Simulation summary

According to r2SCAN, Sc5MgIn2 [P4/mmm, tetragonal] has a magnetic moment of 0.00 μB/formula unit.